Calculated properties

## HfSiSe (P4/nmm, No. 129)
PET-OMAD-S (machine-learned potential) results
cell volume V (6 atoms): 105.6 Å³

## Sc3O (P6_322, No. 182)
MS0 results
cell volume (8 atoms): 146.5 Å³